Calculated properties

[r²SCAN+rVV10] C₂₄H₂₀Cl₂CuN₄O₄ (space group P-1, #2): E_f = -0.2 eV per atom
[r²SCAN+rVV10] CuSnOF₇ (space group P4mm, #99): E_f = -1.8 eV per atom